Computed values

PaSe2Cl in #11 / optB86b-vdW / unit-cell volume: 202.3 Å³ / number of formula units Z: 2
Cd5ZnS4Te2 in #156 / DFT (r2SCAN) / conventional cell volume (Z = 1): 327.6 Å³
NbIr in P21/m / DFT (PBEsol) / unit cell volume (4 atoms): 62.95 Å³
In2Ge2Te5 in #1 / r2SCAN+rVV10 / volume of the conventional unit cell (72 atoms): 2299 Å³